First-principles data

DFT-r2SCAN run on Pd7In5 in C2/m finished: conventional cell volume (24 atoms) = 409.0 Å³
MACE-MPA-0 (machine-learned potential) run on TiNi2Sn in Fm-3m finished: unit cell volume (16 atoms) = 228.3 Å³, volume per atom = 14.27 Å³
DFT-r2SCAN run on Cs2AmO2F4 in C2/m finished: unit cell volume (Z = 2) = 362.3 Å³, volume per atom = 20.13 Å³
r2SCAN+rVV10 run on BaCuBiSb in P4/nmm finished: cell volume V = 236.4 Å³, number of formula units Z = 2, volume per atom = 29.55 Å³
DFT (LDA) run on WZ InP finished: unit cell volume = 98.27 Å³, number of atoms in the cell = 4
DFT-r2SCAN run on Cs2NaAlH6 in Fm-3m finished: unit cell volume (40 atoms) = 634.0 Å³
r2SCAN+U run on FeO in C2/c finished: volume of the conventional unit cell = 84.16 Å³, number of formula units Z = 4
DFT-HSE06 run on Ca2AlNbO6 in I4/m finished: cell volume = 221.0 Å³, number of atoms in the cell = 20
DFT-PBEsol run on LaGa2SiGe in P3m1 finished: unit cell volume (Z = 1) = 108.4 Å³
DFT-HSE06 run on MnGeO3 in I41/a finished: volume of the conventional unit cell (Z = 32) = 1781 Å³
DFT-r2SCAN run on Ir3Ge2 in Pnma finished: unit cell volume (20 atoms) = 311.4 Å³
revPBE+D3(BJ) run on zinc-blende CdS in F-43m finished: unit cell volume = 199.8 Å³, number of atoms in the cell = 8, volume per atom = 24.97 Å³